Simulation summary

Within r2SCAN meta-GGA, Y3GaSi [Pmc21] is found to have a cell volume (Z = 2) of 246.4 Å³. Within r2SCAN meta-GGA, SrCaMgP2 [P3m1] is found to have a conventional cell volume of 130.2 Å³, a number of formula units Z of 1 and a volume per atom of 26.03 Å³. InGaSe2 [P-6m2] was studied in optB88-vdW, where its unit-cell volume (8 atoms) equals 224.1 Å³. AuCuTe2 [P3m1] was studied in r2SCAN meta-GGA, where its volume of the conventional unit cell equals 108.5 Å³ and its number of atoms in the cell equals 4. MgSc2O [R-3m] was studied in HSE06 hybrid DFT, where its volume of the unit cell (hexagonal axes, 12 atoms) equals 206.3 Å³. Within GGA-PBEsol, RbMgAuTe2 [Cmme] is found to have a unit cell volume of 657.0 Å³ and a number of formula units Z of 4. Within PET-OMAD-S (machine-learned potential), SnIn2Te [I-42d] is found to have a cell volume of 570.4 Å³, a number of atoms in the cell of 16 and a volume per atom of 35.65 Å³. Within GGA-PBEsol, Mn2La3N5 [Immm] (remark: not the ground state) is found to have a cell volume V of 275.7 Å³ and a number of atoms in the cell of 20. Within GGA-PBEsol, NiPt2CoW2 [P4mm] is found to have a unit-cell volume (6 atoms) of 81.86 Å³. brookite titanium dioxide was studied in GGA-PBE, where its unit cell volume equals 264.1 Å³, its number of atoms in the cell equals 24 and its volume per atom equals 11.00 Å³. SrRuPb2O6 [R-3] was studied in HSE06 hybrid DFT, where its conventional cell volume (hexagonal axes, Z = 3) equals 443.0 Å³. BaSrAuGeSi2 [Fmmm] was studied in r2SCAN meta-GGA, where its volume of the unit cell (48 atoms) equals 1222 Å³ and its volume per atom equals 25.46 Å³. Within GGA-PBE, sodium iodide (NaI) [Fm-3m] is found to have a cell volume (8 atoms) of 278.9 Å³. Within r2SCAN meta-GGA, SnAg2BeTeSe3 [P1] is found to have a volume of the conventional unit cell of 207.1 Å³ and a number of atoms in the cell of 8. Pt2Cu [P-3m1] was studied in r2SCAN meta-GGA, where its unit cell volume equals 42.59 Å³, its number of atoms in the cell equals 3 and its volume per atom equals 14.20 Å³. strontium sulfite (SrSO3) [P2_1/m] was studied in r2SCAN meta-GGA, where its cell volume equals 141.4 Å³ and its number of atoms in the cell equals 10. Within DFT-LDA, RbPbRhF6 [F-43m] is found to have a cell volume (36 atoms) of 488.3 Å³. Within PBE+D3(BJ), LiAuBrI [P3m1] is found to have a cell volume V of 336.5 Å³ and a number of formula units Z of 3. VAg3 [Pm-3m] was studied in r²SCAN+rVV10, where its conventional cell volume (4 atoms) equals 68.00 Å³ and its volume per atom equals 17.00 Å³. Ca2LaFe3O8 [Pmc21] was studied in r²SCAN+U, where its unit-cell volume (28 atoms) equals 345.8 Å³. TlBa2RbI6 [R3] was studied in HSE06 hybrid DFT, where its volume of the unit cell (hexagonal axes, Z = 3) equals 1636 Å³ and its volume per atom equals 54.55 Å³. Within GFN1-xTB (tight binding), In2AlBP4 [Amm2] is found to have a cell volume V (16 atoms) of 341.7 Å³. Nb2WMoS8 [Pmm2] was studied in GFN1-xTB (tight binding) (remark: doubtful: it relaxed to a cell whose proportions differ from the given one's by over 8%), where its unit cell volume equals 197.6 Å³ and its number of formula units Z equals 1. Within DFT-LDA, TiGe2O6 [C222] is found to have a conventional cell volume of 312.3 Å³ and a number of atoms in the cell of 18. FeV3Ta2 [R-3m] was studied in r2SCAN meta-GGA, where its volume of the conventional unit cell (hexagonal axes) equals 257.7 Å³ and its number of atoms in the cell equals 18. Al3PdIr2Ti3 [P-62m] was studied in TM, where its cell volume (9 atoms) equals 135.9 Å³. Within r²SCAN+rVV10, Ir3Pt2P2 [Pmmn] is found to have a cell volume (Z = 4) of 406.0 Å³ and a volume per atom of 14.50 Å³. CsTe2Se [P-1] was studied in r²SCAN+rVV10, where its cell volume (8 atoms) equals 322.5 Å³ and its volume per atom equals 40.31 Å³. Mo2W8NbTa [Cm] was studied in PET-OMAD-S (machine-learned potential), where its cell volume V equals 381.9 Å³, its number of atoms in the cell equals 24 and its volume per atom equals 15.91 Å³. Within GFN1-xTB (tight binding), B6N5As [Cm] is found to have a cell volume (24 atoms) of 258.6 Å³. Within r²SCAN+rVV10, SnBa2K4P4 [Cc] is found to have a unit cell volume (44 atoms) of 1421 Å³ and a volume per atom of 32.30 Å³. CaF2 [Fm-3m] was studied in PBE+D3(BJ), where its unit cell volume (Z = 4) equals 163.4 Å³.